* Gd₄BC₂Br₃ (P2₁/m): r²SCAN 5d orbital population per Gd atom (occupied states) 1.9, band center ε_5d − EF of occupied Gd states -3.30 eV, 4f orbital population per Gd atom (occupied states) 7.1, band center ε_4f − EF of occupied Gd states -5.20 eV, 2p orbital population per B atom (occupied states) 2.3, 2p orbital population per C atom (occupied states) 3.3
* CoInGaO4 (Imma): r2SCAN+U 3d orbital population per Co atom (occupied states) 7.2, DOS-weighted average of E − E_VBM over occupied Co 3d states -2.53 eV, 5s orbital population per In atom (occupied states) 0.5, DOS-weighted average of E − E_VBM over occupied In 5s states -5.72 eV, 5p orbital population per In atom (occupied states) 0.7, DOS-weighted average of E − E_VBM over occupied In 5p states -4.20 eV
* Ti₂CoRhSb₂ (Pm): r²SCAN 5s orbital population per Sb atom (occupied states) 1.5, DOS-weighted average of E − E_VBM over occupied Sb 5s states -10.16 eV, 5p orbital population per Sb atom (occupied states) 3.7, DOS-weighted average of E − E_VBM over occupied Sb 5p states -3.60 eV
* Sr₆BiFe(BO₃)₆ (R3̄): r2SCAN+U 6s orbital population per Bi atom (occupied states) 1.9, DOS-weighted average of E − E_VBM over occupied Bi 6s states -7.93 eV, 6p orbital population per Bi atom (occupied states) 1.2, DOS-weighted average of E − E_VBM over occupied Bi 6p states -4.32 eV, 3d orbital population per Fe atom (occupied states) 5.6, DOS-weighted average of E − E_VBM over occupied Fe 3d states -6.12 eV
* Y4RhCu2Zn (R-3m): r²SCAN 3d orbital population per Zn atom (occupied states) 9.9, band center ε_3d − EF of occupied Zn states -7.19 eV
* Rb₂CeCuF₈ (P1̄): r2SCAN+U 3d orbital population per Cu atom (occupied states) 9.1, DOS-weighted average of E − E_VBM over occupied Cu 3d states -2.38 eV, 2p orbital population per F atom (occupied states) 5.6, DOS-weighted average of E − E_VBM over occupied F 2p states -2.22 eV
* YCu₂In₃ (P6/mmm): r²SCAN 5p orbital population per In atom (occupied states) 2.5, band center ε_5p − EF of occupied In states -3.70 eV
* MoNiPdPt (P4mm): r²SCAN 5d orbital population per Pt atom (occupied states) 8.9, band center ε_5d − EF of occupied Pt states -3.81 eV
* Ba4Ag2O (I4/mmm): r²SCAN 5p orbital population per Ba atom (occupied states) 5.9, band center ε_5p − EF of occupied Ba states -14.47 eV, 4d orbital population per Ag atom (occupied states) 9.9, band center ε_4d − EF of occupied Ag states -4.94 eV, 2p orbital population per O atom (occupied states) 5.3, band center ε_2p − EF of occupied O states -3.73 eV
* Sr₂Mn₃(HPO₄)₂(PO₄)₂ (P2₁/c): r2SCAN+U 2p orbital population per O atom (occupied states) 5.1, DOS-weighted average of E − E_VBM over occupied O 2p states -4.10 eV
* ScPd2AgGa2 (P-3m1): r²SCAN 3d orbital population per Sc atom (occupied states) 1.8, band center ε_3d − EF of occupied Sc states -2.36 eV, 4d orbital population per Pd atom (occupied states) 9.3, band center ε_4d − EF of occupied Pd states -3.52 eV, 4d orbital population per Ag atom (occupied states) 9.7, band center ε_4d − EF of occupied Ag states -5.33 eV
* Sc₂RhPdAl₄ (Amm2): r²SCAN 3p orbital population per Al atom (occupied states) 2.3, band center ε_3p − EF of occupied Al states -3.00 eV